Simulation summary

Compound	Space group	Method	Result
PdAsS	P213	DFT (r2SCAN)	unit cell volume 215.2 Å³; number of atoms in the cell 12; volume per atom 17.93 Å³
MgMn(SeO4)2	I-4m2	r2SCAN+U	unit cell volume (24 atoms) 283.7 Å³; volume per atom 11.82 Å³
Ba2SeTe	P4/mmm	DFT (r2SCAN)	unit cell volume 162.2 Å³; number of formula units Z 1
Cu2HfTe2S	C2/m	DFT (r2SCAN)	unit cell volume (24 atoms) 557.0 Å³
ScAl2CNO	R-3m	DFT (r2SCAN)	unit cell volume (hexagonal axes, Z = 6) 400.3 Å³
Al6P2As3Sb	Cm	PET-OMat-S+D3(BJ) (machine-learned potential)	unit cell volume 547.6 Å³; number of atoms in the cell 24
CdHgZn2Se2S2	Pm	Stillinger-Weber (force field)	unit cell volume 190.1 Å³; number of atoms in the cell 8
ScPd2Sb	I4/mmm	DFT (LDA)	unit cell volume (Z = 2) 134.1 Å³